Crystal	Symmetry	Theory	Result
TaPd₈	I4/mmm	r2SCAN	unit-cell volume (18 atoms) 270.5 Å³
C₂H₁₆B₉N	P2₁	PET-OMat-S+D3(BJ) (machine-learned potential)	unit-cell volume (Z = 2) 484.9 Å³
C8H2Cl4O4	C2/m	BEEF-vdW	unit-cell volume (36 atoms) 564.1 Å³
YBi2SbS6	Cm	PBE+D3(BJ)	unit-cell volume (Z = 2) 497.9 Å³
phosphorus(V) iodide	P4/nmm	r²SCAN+D3(BJ)	unit-cell volume (12 atoms) 479.6 Å³
Ni₂AgCuIn₂	P3m1	HSEsol	unit-cell volume 88.06 Å³; number of formula units Z 1; volume per atom 14.68 Å³
Ti3Au2N2	P-3m1	r2SCAN	unit-cell volume 90.02 Å³; number of formula units Z 1
Bi₂Te	P-3m1	LDA	unit-cell volume 297.3 Å³; number of atoms in the cell 9; volume per atom 33.03 Å³
In₂AlGaTe₄	I-42m	LDA	unit-cell volume 453.8 Å³; number of atoms in the cell 16
perovskite CaCoH₃	-	r2SCAN	unit-cell volume 43.80 Å³; number of formula units Z 1
Al₃BN₄	P3m1	PBE	unit-cell volume 76.27 Å³; number of atoms in the cell 8
SnPb5SeTe5	Pm	PET-OMat-S (machine-learned potential)	unit-cell volume (12 atoms) 412.4 Å³; volume per atom 34.36 Å³
SrCaAg₄	C2	PBEsol	unit-cell volume 281.3 Å³; number of atoms in the cell 12
Ca2ZnIn8	P4/mmm	r2SCAN	unit-cell volume 277.2 Å³; number of formula units Z 1
LiMg₂Zn	Fm-3m	PET-OMat-S (machine-learned potential)	unit-cell volume (16 atoms) 289.3 Å³
Co₂Se₂BrCl	P-1	r²SCAN+rVV10	unit-cell volume 237.5 Å³; number of formula units Z 2